cubic WSi (Pm-3m)
functional: GGA-PBEsol
V/N: 13.9 Å³ per atom

hexagonal NaTi2Cd2C (P63/mmc)
functional: r²SCAN
theoretical density: 5.54 g/cc
energy above the lowest-energy combination of other phases: 51 meV per atom
E_coh: 3.78 eV atom⁻¹
total density of states (TDOS) at E_F: 0.59 per eV per atom

rhombohedral MgCaO2 (R-3m)
functional: LDA+U
remark: without LO-TO splitting
highest Γ-point phonon frequency: 528 cm-1

tetragonal LaIrSiN (P4/nmm)
functional: r²SCAN
E_form: -1.40 eV atom⁻¹

δ-TiH2 (Fm-3m)
functional: GGA-PBEsol
remark: without LO-TO splitting
highest Γ-point phonon frequency: 1311 cm-1

tetragonal Si8BSb (I-4)
functional: r²SCAN
theoretical density: 3.06 g/cc
E_coh: 4.53 eV atom⁻¹

monoclinic Ba3Ni2O4(PO4)2 (C2/m)
functional: r²SCAN+U
V/N: 14.1 Å³ per atom

NbWCo6 (P-6m2)
functional: MACE-MPA-0 (machine-learned potential)
single-crystal elastic constant C44: 88.38 GPa
ν (Hill average): 0.305
longitudinal acoustic velocity (polycrystalline average): 6.024 km/s
transverse acoustic velocity v_T in polycrystalline form: 3.191 km/s
θ_D^el: 464.9 K

orthorhombic lead bromide iodide (PbIBr) (Pnma)
functional: HSE
calculated VBM–CBM gap: 3.50 eV

sulvanite copper niobium sulfide
functional: HSE
calculated VBM–CBM gap: 2.63 eV

Na3TlI4 (I4/mmm)
functional: r²SCAN+rVV10
net magnetic moment μ: 0.00 Bohr magnetons per atom

L12 ScAl3 (Pm-3m), at 10 GPa
functional: PBE+D2
electronic density of states near the Fermi level (within about 0.2 eV): 0.278 states/eV per atom
⟨v_F⟩: 8.120 10⁵ m/s

cubic ThAu2In (Fm-3m)
functional: r²SCAN
calculated VBM–CBM gap: 0.00 eV

AlB2-type VB2 (P6/mmm), at 5 GPa
functional: PET-OMAD-S (machine-learned potential)
single-crystal elastic constant C44: 243.0 GPa
ν (Hill average): 0.169
longitudinal acoustic velocity (polycrystalline average): 10.64 km/s
transverse acoustic velocity v_T in polycrystalline form: 6.717 km/s
θ_D^el: 1123 K
measured: VB2 (P6/mmm) at ambient pressure: Debye temperature 693 K (calorimetric, low-temperature heat capacity)

tetragonal Fe2NBr2 (I4/mmm)
functional: r²SCAN+rVV10
theoretical density: 4.94 g/cc
energy above the lowest-energy combination of other phases: 193 meV per atom
E_coh: 3.82 eV atom⁻¹
total density of states (TDOS) at E_F: 0.62 per eV per atom

SnO (Fm-3)
functional: r²SCAN with independent particles and HSE06's gap
high-frequency dielectric constant ε_∞ in the independent-particle approximation: 3.21
Abbe coefficient: 12.2
polarization-dependent absorption edge shift: 0.00 eV
α(589 nm): 0.00 per μm

tetragonal ThAsSe (P4/nmm)
functional: r²SCAN
B_0: 91 GPa

trigonal Ti2CuAl (P3m1)
functional: r²SCAN
V/N: 15.4 Å³ per atom

tetragonal Ti2Nb3 (I4/mmm)
functional: r²SCAN, for the best-conducting or the mean polarisation
lowest plasmon energy ħω_p (highest-conductivity or averaged polarization): 10.44 eV

BaMg2P2 (Pnma)
functional: r²SCAN+rVV10
theoretical density: 3.42 g/cc
energy above the lowest-energy combination of other phases: 27 meV per atom
E_coh: 3.70 eV atom⁻¹

cubic copper(II) selenide (CuSe) (F-43m)
functional: r²SCAN+rVV10
net magnetic moment μ: 0.00 Bohr magnetons per atom

cyanospinel potassium tetracyanozincate, gap: G0W0
functional: the Bethe-Salpeter equation (on r²SCAN's bands)
BSE binding energy of the lowest singlet exciton: 3.573 eV
energy offset ΔE of the lowest optically bright exciton from the lowest singlet state: 462 meV
E(first non-dark singlet) − E(S_1): 462 meV

tetragonal lutetium molybdate (Lu2Mo3O12) (P-4)
functional: r²SCAN+D4
V/N: 12.8 Å³ per atom

hexagonal AlNbC2 (P-6m2)
functional: GGA-PBEsol
in-plane ρλ product: 46.19 10⁻¹⁶ Ω m²
bulk resistivity × MFP, c direction: 52.94 10⁻¹⁶ Ω m²
ν (Hill average): 0.253
longitudinal acoustic velocity (polycrystalline average): 8.540 km/s
transverse acoustic velocity v_T in polycrystalline form: 4.913 km/s
θ_D^el: 739.5 K